* InGaSb (31.25% In)/HgMgSe (6.25% Hg) on a (110) InAs substrate: HSE06+SOC hole barrier from the first layer into the second 2.341 eV, calculated first layer's gap 0.415 eV, calculated second layer's gap 2.733 eV
* In0.0625Ga0.9375P0.75Sb0.25/GaAs on GaAs(001): HSE06+SOC hole barrier from the first layer into the second 0.068 eV, calculated first layer's gap 1.531 eV, calculated second layer's gap 1.304 eV
* LaScO<sub>3</sub>/KTa<sub>0.75</sub>Nb<sub>0.25</sub>O<sub>3</sub> on a (001) LaScO<sub>3</sub> substrate: a dielectric-dependent hybrid+SOC hole barrier from the first layer into the second -0.152 eV, calculated first layer's gap 6.168 eV, calculated second layer's gap 3.325 eV
* BaTi<sub>0.5</sub>Ge<sub>0.5</sub>O<sub>3</sub>/Ba<sub>0.5</sub>Pb<sub>0.5</sub>Zr<sub>0.5</sub>Ge<sub>0.5</sub>O<sub>3</sub> on a (001) SrTiO<sub>3</sub> substrate: a dielectric-dependent hybrid+SOC hole barrier from the first layer into the second -0.580 eV, calculated first layer's gap 4.408 eV, calculated second layer's gap 4.183 eV
* β-Al0.75Ga1.25O3/β-AlGaO3 on β-AlGaO3(−201): a dielectric-dependent hybrid+SOC (remark: this method failed a lab check: barrier for holes) hole barrier from the first layer into the second 0.075 eV
* Ba<sub>0.5</sub>Pb<sub>0.5</sub>Zr<sub>0.25</sub>Sn<sub>0.75</sub>O<sub>3</sub>/LaScO<sub>3</sub> on a (001) Ba<sub>0.5</sub>Pb<sub>0.5</sub>Zr<sub>0.25</sub>Sn<sub>0.75</sub>O<sub>3</sub> substrate: a dielectric-dependent hybrid+SOC hole barrier from the first layer into the second 0.036 eV, calculated first layer's gap 4.325 eV, calculated second layer's gap 6.072 eV
* β-Al0.75Ga1.25O3/β-Al0.5Ga1.5O3 on β-Al1.5Ga0.5O3(−201): a dielectric-dependent hybrid+SOC (remark: this method failed a lab check: barrier for holes) hole barrier from the first layer into the second -0.097 eV
* Al<sub>0.5</sub>Ga<sub>0.5</sub>As<sub>0.4375</sub>P<sub>0.5625</sub>/Zn<sub>0.125</sub>Cd<sub>0.25</sub>Mg<sub>0.625</sub>S on a (110) Ge substrate: HSE06+SOC hole barrier from the first layer into the second 1.875 eV, calculated first layer's gap 1.975 eV, calculated second layer's gap 3.559 eV
* Sr<sub>0.5</sub>Pb<sub>0.5</sub>ZrO<sub>3</sub>/PbHfO<sub>3</sub> on a (001) Sr<sub>0.5</sub>Pb<sub>0.5</sub>ZrO<sub>3</sub> substrate: a dielectric-dependent hybrid+SOC hole barrier from the first layer into the second 0.042 eV, calculated first layer's gap 4.310 eV, calculated second layer's gap 3.394 eV
* Zn<sub>0.0625</sub>Mg<sub>0.9375</sub>S<sub>0.75</sub>Se<sub>0.25</sub>/Al<sub>0.3125</sub>Ga<sub>0.6875</sub>As<sub>0.875</sub>P<sub>0.125</sub> on a (110) Ge substrate: HSE06+SOC hole barrier from the first layer into the second -2.047 eV, calculated first layer's gap 3.960 eV, calculated second layer's gap 1.799 eV
* YScO<sub>3</sub>/BiGa<sub>0.5</sub>Y<sub>0.5</sub>O<sub>3</sub> on a (001) YScO<sub>3</sub> substrate: a dielectric-dependent hybrid+SOC hole barrier from the first layer into the second -0.959 eV, calculated first layer's gap 6.718 eV, calculated second layer's gap 3.563 eV
* AlGaN (93.75% Al)/GaN on a (0001) GaN substrate: HSE06+SOC (remark: this method failed a lab check: barrier for holes) hole barrier from the first layer into the second -0.493 eV
* PbGeO3/AgSbO3 on PbGeO3(001): a dielectric-dependent hybrid+SOC hole barrier from the first layer into the second 0.215 eV, calculated first layer's gap 0.824 eV, calculated second layer's gap 1.142 eV
* La<sub>0.5</sub>Y<sub>0.5</sub>AlO<sub>3</sub>/SrTiO<sub>3</sub> on a (001) LaAlO<sub>3</sub> substrate: a dielectric-dependent hybrid+SOC hole barrier from the first layer into the second -0.290 eV, calculated first layer's gap 6.62 eV, calculated second layer's gap 3.71 eV